Compound  Symmetry  Method  Remark  Result
MnNb3  Cmmm, no. 65  r2SCAN  the magnetic order is undecided  magnetic moment 0.2 μB per formula unit
In2Pt8Ni3Fe3  Fmm2, no. 42  PBEsol  another spin order may be lower  magnetic moment 12.83 μB/formula unit
Rh2SiSe5  R-3m, no. 166  r2SCAN+rVV10  -  net magnetic moment 0.00 μB per formula unit
LaFe2Si2N  Cmmm  HSE06  not the ground state  net moment per formula unit 0.00 μB
WNbGaS5  P-1, no. 2  r2SCAN+rVV10  -  magnetic moment 0.00 μB/formula unit
Al2Pt2NiMnTi2  P-4m2, no. 115  r2SCAN  -  total spin moment per formula unit 0.00 μB
sodium tetrafluoroscandate  P2/c, no. 13  r2SCAN  -  total magnetic moment 0.00 μB/formula unit
PbCuLa  P63/mmc, no. 194  r2SCAN+rVV10  -  total magnetic moment 0.00 μB/formula unit